Calculated properties

| formula | symmetry | method | remark | energy of mixing from InGaAlBAs4 and InGaAlBN4 in the I-4 structure [meV/atom] |
|---|---|---|---|---|
| InGaAlBAs2N2 | P1 | DFT-LDA | doubtful: it includes the strain energy of another functional's geometry | 129.6 |